crystal & symmetry & system & functional & result \\
\hline
La5In2Se2 & Cmce, #64 & - & r2SCAN+rVV10 & mean Bader charge (La) 1.22 e; mean Bader charge (In) -1.52 e; mean Bader charge (Se) -1.53 e \\
spinel cadmium indium sulfide & - & - & r2SCAN+rVV10 & net magnetic moment 0.00 μB per atom \\
chalcopyrite Ga2AsP & - & P(Ga) defect & DD-RSH-CAM & transition level above valence band (-1/-2) 2.03 eV; transition level below conduction band (-1/-2) 0.10 eV \\
Cu3CdTi4O12 & Im-3, #204 & 300 K & r2SCAN & cubic forces at classical thermal displacements percent of harmonic 15; four phonon percent of heat carrying phonons scattering 19; tunnelling percent of conductivity 32 \\